{"compound": "Sn2PdNiTi2", "space_group": "#6", "method": "r²SCAN shifted to the HSE06 gap", "calculated optical absorption onset relative to Eg [eV]": 0.72, "direct absorption onset at α = 10 μm⁻¹ [eV]": 1.38, "direct optical absorption coefficient α at λ = 589 nm [per μm]": 75, "ideal solar conversion efficiency of a 0.5 micron thick PV cell without phonon-assisted absorption [%]": 7.4}
{"compound": "Bi3O5", "space_group": "#2", "method": "r²SCAN shifted to the HSE06 gap", "calculated optical absorption onset relative to Eg [eV]": 0.16, "direct absorption onset at α = 10 μm⁻¹ [eV]": 2.55, "direct optical absorption coefficient α at λ = 589 nm [per μm]": 0.00, "ideal solar conversion efficiency of a 0.5 micron thick PV cell without phonon-assisted absorption [%]": 14.2}
{"compound": "TlNaCs2Sb2", "space_group": "#72", "method": "r²SCAN shifted to the HSE06 gap + spin-orbit coupling", "calculated optical absorption onset relative to Eg [eV]": 0.49, "direct absorption onset at α = 10 μm⁻¹ [eV]": 1.50, "direct optical absorption coefficient α at λ = 589 nm [per μm]": 30, "ideal solar conversion efficiency of a 0.5 micron thick PV cell without phonon-assisted absorption [%]": 11.7}
{"compound": "Hg2TeBr3", "space_group": "#14", "method": "r²SCAN+rVV10 shifted to the HSE06 gap", "calculated optical absorption onset relative to Eg [eV]": 0.16, "direct absorption onset at α = 10 μm⁻¹ [eV]": 3.08, "direct optical absorption coefficient α at λ = 589 nm [per μm]": 0.00, "ideal solar conversion efficiency of a 0.5 micron thick PV cell without phonon-assisted absorption [%]": 6.6}
{"compound": "PdBr4Cl", "space_group": "#2", "method": "r²SCAN+rVV10 shifted to the HSE06 gap", "calculated optical absorption onset relative to Eg [eV]": 0.08, "direct absorption onset at α = 10 μm⁻¹ [eV]": 2.16, "ideal solar conversion efficiency of a 0.5 micron thick PV cell without phonon-assisted absorption [%]": 28.2}
{"compound": "ReAlGe", "space_group": "I4mm", "method": "r²SCAN shifted to the HSE06 gap + spin-orbit coupling", "calculated optical absorption onset relative to Eg [eV]": 0.44, "direct absorption onset at α = 10 μm⁻¹ [eV]": 1.98, "direct optical absorption coefficient α at λ = 589 nm [per μm]": 11, "ideal solar conversion efficiency of a 0.5 micron thick PV cell without phonon-assisted absorption [%]": 9.8}
{"compound": "Mg6Sn2Ge", "space_group": "Immm", "method": "r²SCAN shifted to the HSE06 gap", "calculated optical absorption onset relative to Eg [eV]": 1.19, "direct absorption onset at α = 10 μm⁻¹ [eV]": 2.10, "direct optical absorption coefficient α at λ = 589 nm [per μm]": 11, "ideal solar conversion efficiency of a 0.5 micron thick PV cell without phonon-assisted absorption [%]": 4.1}
{"compound": "AuRb5O2Te", "space_group": "#123", "method": "r²SCAN+rVV10 shifted to the HSE06 gap", "calculated optical absorption onset relative to Eg [eV]": 0.53, "direct absorption onset at α = 10 μm⁻¹ [eV]": 3.88, "direct optical absorption coefficient α at λ = 589 nm [per μm]": 0.00, "ideal solar conversion efficiency of a 0.5 micron thick PV cell without phonon-assisted absorption [%]": 4.5}
{"compound": "CrBi6O12", "space_group": "#148", "method": "r²SCAN shifted to the HSE06 gap", "calculated optical absorption onset relative to Eg [eV]": 0.34, "direct absorption onset at α = 10 μm⁻¹ [eV]": 1.53, "ideal solar conversion efficiency of a 0.5 micron thick PV cell without phonon-assisted absorption [%]": 22.8}
{"compound": "FrVP2S7", "space_group": "C2", "method": "r²SCAN+rVV10 shifted to the HSE06 gap", "calculated optical absorption onset relative to Eg [eV]": 0.05, "direct absorption onset at α = 10 μm⁻¹ [eV]": 3.56, "direct optical absorption coefficient α at λ = 589 nm [per μm]": 0.00, "ideal solar conversion efficiency of a 0.5 micron thick PV cell without phonon-assisted absorption [%]": 6.6}
{"compound": "AuRb2O2", "space_group": "#139", "method": "r²SCAN+rVV10 shifted to the HSE06 gap", "calculated optical absorption onset relative to Eg [eV]": 0.06, "ideal solar conversion efficiency of a 0.5 micron thick PV cell without phonon-assisted absorption [%]": 18.1}
{"compound": "SnRbH", "space_group": "#11", "method": "r²SCAN+rVV10 shifted to the HSE06 gap", "calculated optical absorption onset relative to Eg [eV]": 0.03, "direct absorption onset at α = 10 μm⁻¹ [eV]": 1.61, "ideal solar conversion efficiency of a 0.5 micron thick PV cell without phonon-assisted absorption [%]": 29.6}
{"compound": "Al2BePo4", "space_group": "#82", "method": "r²SCAN shifted to the HSE06 gap + spin-orbit coupling", "calculated optical absorption onset relative to Eg [eV]": 0.14, "direct absorption onset at α = 10 μm⁻¹ [eV]": 1.96, "direct optical absorption coefficient α at λ = 589 nm [per μm]": 17, "ideal solar conversion efficiency of a 0.5 micron thick PV cell without phonon-assisted absorption [%]": 24.3}
{"compound": "AgLaTeSe", "space_group": "#166", "method": "r²SCAN+rVV10 shifted to the HSE06 gap", "calculated optical absorption onset relative to Eg [eV]": 0.24, "direct absorption onset at α = 10 μm⁻¹ [eV]": 2.85, "direct optical absorption coefficient α at λ = 589 nm [per μm]": 0.00, "ideal solar conversion efficiency of a 0.5 micron thick PV cell without phonon-assisted absorption [%]": 13.2}
{"compound": "TiAg2SrS4", "space_group": "#23", "method": "r²SCAN shifted to the HSE06 gap", "calculated optical absorption onset relative to Eg [eV]": 0.01, "direct absorption onset at α = 10 μm⁻¹ [eV]": 2.26, "direct optical absorption coefficient α at λ = 589 nm [per μm]": 6.3, "ideal solar conversion efficiency of a 0.5 micron thick PV cell without phonon-assisted absorption [%]": 30.5}
{"compound": "MoBeN2", "space_group": "#186", "method": "r²SCAN shifted to the HSE06 gap", "calculated optical absorption onset relative to Eg [eV]": 0.91, "direct absorption onset at α = 10 μm⁻¹ [eV]": 3.02, "direct optical absorption coefficient α at λ = 589 nm [per μm]": 0.00, "ideal solar conversion efficiency of a 0.5 micron thick PV cell without phonon-assisted absorption [%]": 8.0}